DFT results

Q: What does GGA-PBEsol give for NaH in Fm-3m?
A: The cell volume V is 110.0 Å³, the number of formula units Z is 4 and the volume per atom is 13.75 Å³.

Q: What does GFN1-xTB (tight binding) give for zinc-blende AlAs in F-43m?
A: The volume of the conventional unit cell is 173.7 Å³ and the number of formula units Z is 4.

Task: estimate the SevenNet-l3i5+D3(BJ) (machine-learned potential) result for ScInAl2O6 in R3, No. 146.
Answer: unit-cell volume (hexagonal axes) 302.4 Å³, number of atoms in the cell 30 and volume per atom 10.08 Å³

Q: What does SCAN+rVV10 give for MgHgTe2 in C2/c, No. 15?
A: The cell volume V is 509.6 Å³ and the number of atoms in the cell is 16.